Computed values

## V₄Ni₅ [I4/mmm]
DFT-r2SCAN results
computed band gap: 0.00 eV

## Zr3N4 [P63/m]
DFT-r2SCAN results
computed band gap: 2.51 eV
experiment: Zr3N4 (phase not stated): band gap = 2.2 eV (approximate value)